First-principles data

[HSE06] ZnHg₃Se₂STe (Cm): cell volume V = 452.0 Å³, number of formula units Z = 2